First-principles data

Task: estimate the TM result for ordered Sn0.4375Ge0.375Si0.1875 (space group Pm).
Answer: calculated energy band gap 0.0 eV

Q: What does AM05 give for ZrPtNiCd (space group F-43m)?
A: The calculated energy band gap is 0.0 eV.

Task: estimate the DFT-HSE06 result for grattarolaite (Fe3O3(PO4)).
Answer: calculated energy band gap 3.8 eV

Q: What does DD-RSH-CAM with spin-orbit coupling give for Mg7Be8InS16 (space group P1)?
A: The calculated energy band gap is 1.9 eV.

Task: estimate the DFT-PBEsol result for the (10-10) surface of ScMnGe (space group P-62m) (16.9 Å film).
Answer: calculated energy band gap 0.0 eV

Q: What does DFT-r2SCAN give for Mo3Mn3B4 (space group Amm2)?
A: The calculated energy band gap is 0.0 eV.

Task: estimate the DFT-HSE06 result for Ba3Tc2O9 (space group R-3m).
Answer: calculated energy band gap 0.4 eV

Task: estimate the DFT-r2SCAN result for Ca2VO3(AsO4) (space group Cm).
Answer: calculated energy band gap 4.0 eV